DFT results

## BaAl$_{4}$ (#139)
r²SCAN+D3(BJ) results
unit cell volume: 233.1 Å³
number of atoms in the cell: 10